First-principles data

## C38H22 (space group P21/c)
PBEsol+D3 results
hole effective mass m_h* harmonically averaged over directions: 3.220 mₑ

## Sr3Ir3Zn (space group Cmcm)
DFT (r2SCAN) results
net spin moment: 0.0 μB/atom

## Sc2S2Se (space group Immm), +1% axial strain in the [001] direction
DFT-LDA results
strain energy E_s: 0.395 meV per atom
σ (uniaxial, tension positive): 0.677 GPa

## Hg2CdTe2Se (space group Cmc21), holes
r2SCAN with spin–orbit coupling results
remark: The undoped crystal's own electrons and holes change the coefficient by 10 μV/K or more up to 10¹⁹ per cm³ at 300 K, up to 10²⁰ at 600 K and up to 10²⁰ at 900 K, and the second set's often at heavier doping and lower temperature too. Those values, of which some even have their sign reversed, hang on the gap, and on giving electrons and holes the same relaxation time. r2SCAN can close a real gap. HSE06 gives these bands a gap of 0.25 eV
Seebeck coefficient (1e+18 cm⁻³ doping, 900 K): -74 uV/K
Seebeck coefficient (1e+19 cm⁻³ doping, 900 K): -23 uV/K
Seebeck coefficient (1e+20 cm⁻³ doping, 900 K): 191 uV/K
Seebeck coefficient (1e+21 cm⁻³ doping, 900 K): 86 uV/K

## Ba2Pb(OH)6 (space group R-3)
r2SCAN+rVV10 results
closest O–H contact distance: 0.98 Å
closest Pb–O contact distance: 2.55 Å
closest Ba–O contact distance: 2.68 Å

## amorphous magnesium silicon boron aluminum oxynitride (Mg0.35Si0.3B0.27Al0.08O1.073N0.268)
r2SCAN+rVV10 results
remark: a learned potential made the glass
harmonic lattice specific heat C_V at 500 K: 1.08 J g⁻¹ K⁻¹
harmonic lattice specific heat C_V at 600 K: 1.14 J g⁻¹ K⁻¹

## PuZrAs2 (space group R-3m)
DFT (r2SCAN) results
bulk resistivity times mean free path along the axis where the product is largest: 974 ×10⁻¹⁶ Ω m²

## Gd3CoAl3Ge2 (space group P-62m)
DFT (r2SCAN) results
plasma energy ħω_p: 2.28 eV
root mean square (RMS) electron velocity on the Fermi surface: 4.06 ×10⁵ m/s
bulk resistivity × electron mean free path: 40.8 ×10⁻¹⁶ Ω m²
plasma frequency along the direction where it is lowest: 2.22 eV
maximum plasma frequency: 2.38 eV
ρ × λ (best axis): 36.2 ×10⁻¹⁶ Ω m²

## Fe3RuRh12 (space group P4/mmm)
DFT (r2SCAN) results
N(E_F): 0.85 per eV per atom

## MnSnCl6 (space group P312), at the lattice parameters of MgSnCl6
N12-SX results
net spin moment: 0.6 μB/atom

## C5H11CuN3O3 (space group P-1)
r2SCAN+rVV10 results
computed lowest direct bandgap: 2.06 eV

## tetragonal Ti3Ge(110) deposited on monoclinic Lu2WO6(101)
r2SCAN+rVV10 results
minimum atom–atom distance between film and substrate: 1.91 Å
dipole potential step across the interface: -0.70 eV

## C10H7ClN4 (space group P-1)
r2SCAN+rVV10 results
⟨V_Bader⟩(C): 9.4 Å^3
⟨V_Bader⟩(H): 5.9 Å^3
⟨V_Bader⟩(N): 13.5 Å^3
⟨V_Bader⟩(Cl): 29.9 Å^3

## Sr2InSbO6 (space group C2/m)
DFT (r2SCAN) results
closest Sb–O contact distance: 1.98 Å
closest In–O contact distance: 2.15 Å
closest Sr–O contact distance: 2.50 Å

## half-Heusler YbPtSb
DFT (r2SCAN) results
density of states at the Fermi energy including spin-orbit interaction: 1.85 per eV per atom

## InAlTe3 (space group Cc)
r2SCAN+rVV10 and r2SCAN results
elastic modulus c44: 16.9 GPa
elastic modulus c55: 11.3 GPa
elastic modulus c66: 18.8 GPa
elastic modulus c15: 5.2 GPa
elastic modulus c25: -6.2 GPa
elastic modulus c35: -4.3 GPa

## calcium acetylide (CaC2) (space group I4/mmm)
hybrid DFT (HSE06) results
computed electronic band gap: 2.6 eV

## CeRh2O5 (space group Pnma)
DFT (r2SCAN) results
elastic modulus c11: 365 GPa
elastic modulus c12: 132 GPa
elastic modulus c13: 165 GPa
elastic modulus c22: 338 GPa
elastic modulus c23: 171 GPa
elastic modulus c33: 316 GPa

## ScMg2In (space group Cmcm)
DFT (r2SCAN) results
remark: metallic, and in good metals electrons carry most of the heat
ratio of bulk modulus to shear modulus: 1.78
longitudinal wave speed c_L: 4.97 km/s
transverse elastic wave velocity v_t: 2.82 km/s
Debye sound velocity v_D: 3.13 km/s
θ_D: 334 K
glass limit of κ_lat: 0.76 W/m·K

## Li3LaSb2 (space group P-3m1)
MS1 results
computed lowest direct bandgap: 0.812 eV

## ZrRuAuZn (space group Pmmm)
DFT (r2SCAN) results
electron-phonon interaction constant lambda: 0.394
electron mean free path (EMFP) at 300 K: 6.963 nm

## Ni3Pd3Se8 (space group R-3m)
DFT (r2SCAN) results
MFA critical temperature T_c: 229 K

## Na2GaBS4 (space group I-4)
DFT (r2SCAN) results
electron effective mass m_n* (density of states): 0.63 mₑ
N_c at 300 K: 1.2e+19 cm⁻³
splitting between the lowest and second-lowest conduction bands: 0.22 eV
hole effective mass: 0.71 mₑ
hole DOS effective mass: 0.71 mₑ
valence-band effective DOS at 300 K: 1.5e+19 cm⁻³

## ErAsTe (space group Pnma), temp. 300 K
DFT (r2SCAN) results
percentage ratio of third-order to harmonic forces under classical thermal sampling: 16
four-phonon scattering as a percentage of all scattering of heat-carrying phonons: 5
percentage of κ_lat carried by phonon coherences: 2

## Lu4CTe3 (space group Cmmm)
DFT (PBEsol) results
computed electronic band gap: 0.0 eV

## InAlN2 (space group I-42d), interstitial N
r2SCAN with HSE06 band edges results
remark: further charges may be stable
full width at half maximum of the emission band at 300 K for electron capture at charge +2: 0.70 eV

## Ia-3d Y3Al5O12(110) on Pm-3m BaSnO3(110)
r2SCAN+rVV10 results
work of separation (WoS): 2.30 J/m^2
minimum atom–atom distance between film and substrate: 1.76 Å
dipole potential step across the interface: -0.922 eV

## Tl3At2Br (space group Immm)
r2SCAN+rVV10 results
hull distance: 32 meV per atom
volumetric mass density: 7.47 g/cm^3
heat of formation with spin-orbit effects included: -0.556 eV atom⁻¹

## Ba2Zn2SiSn (space group P-6m2)
vdW-DF results
remark: without LO-TO splitting
highest Γ-point phonon frequency: 214 cm⁻¹

## Ti3Bi (space group Pm-3n), Mg-on-Bi substitution (Mg_Bi), 1-in-8 replacement
DFT (r2SCAN) results
average DOS within approximately ±0.4 eV of the Fermi level: 1.444 states/eV per atom

## copper(I) tetracyanoborate (CuBC4N4) (space group P-43m), electrons
HSE06 with spin–orbit coupling results
maximum power factor divided by relaxation time at 300 K: 24 ×10¹⁰ W/(m K² s)
maximum power factor divided by relaxation time at 600 K: 42 ×10¹⁰ W/(m K² s)
maximum power factor divided by relaxation time at 900 K: 48 ×10¹⁰ W/(m K² s)

## La2Pd3AlSn4 (space group P-4m2)
DFT (r2SCAN) results
spectral reflectance R(λ) at 450 nm: 49 %
spectral reflectance R(λ) at 550 nm: 51 %
spectral reflectance R(λ) at 633 nm: 52 %
spectral reflectance R(λ) at 650 nm: 52 %